DFT results

## RhNbO4 (rhodium niobium oxide) (space group I41md, no. 109)
r2SCAN meta-GGA results
remark: signs depend on the cell's orientation
electro-optic coefficient r51: -8.90 pm/V
electro-optic coefficient r33: -2.88 pm/V
electro-optic coefficient r13: 2.49 pm/V

## Zr2RuPtSb2 (zirconium ruthenium platinum antimonide) (space group I-42d, no. 122)
r2SCAN meta-GGA results
remark: signs depend on the cell's orientation
electro-optic coefficient r63: 0.43 pm/V
electro-optic coefficient r41: 0.20 pm/V

## MgIn2Te2Se2 (space group C2, no. 5)
r2SCAN and r2SCAN+rVV10 results
remark: signs depend on the cell's orientation
electro-optic coefficient r12: 6.15 pm/V
electro-optic coefficient r61: 4.75 pm/V
electro-optic coefficient r43: -4.61 pm/V
electro-optic coefficient r32: -4.21 pm/V
electro-optic coefficient r41: 0.84 pm/V
electro-optic coefficient r52: 0.63 pm/V

## ordered MoSe0.5S1.5 (space group P3m1, no. 156)
r2SCAN and r2SCAN+rVV10 results
remark: signs depend on the cell's orientation
electro-optic coefficient r33: -2.75 pm/V
electro-optic coefficient r51: -0.16 pm/V
electro-optic coefficient r22: 0.10 pm/V
electro-optic coefficient r13: -0.08 pm/V